Computed values

* NbMoBC (Cmcm, no. 63): r2SCAN meta-GGA net magnetic moment 0.00 μB/formula unit
* Sr2NiGaO5 (Ima2, no. 46): PBE+U (remark: another spin order may be lower) net magnetic moment 1.00 μB/formula unit